1. Al3PtPd2Hf3 (P-6, #174): DFT (r2SCAN) average net Bader charge per Hf atom 1.68 e, average net Bader charge per Pd atom -2.81 e, average net Bader charge per Pt atom -3.09 e, average net Bader charge per Al atom 1.22 e
2. Nb2O13Se4 (Pc, #7): DFT (r2SCAN) average net Bader charge per Nb atom 2.92 e, average net Bader charge per Se atom 2.17 e, average net Bader charge per O atom -1.12 e
3. scheelite-type caesium pertechnetate: DFT (r2SCAN) average net Bader charge per Cs atom 0.93 e, average net Bader charge per Tc atom 2.59 e, average net Bader charge per O atom -0.88 e
4. Ag3Sr4Li (Pmm2, #25): DFT (r2SCAN) average net Bader charge per Li atom 0.82 e, average net Bader charge per Sr atom 1.20 e, average net Bader charge per Ag atom -1.70 e
5. AlInZn2Zr2 (P-6m2, #187): DFT (r2SCAN) average net Bader charge per Zr atom 1.18 e, average net Bader charge per Zn atom -0.89 e, average net Bader charge per In atom -0.68 e, average net Bader charge per Al atom 0.10 e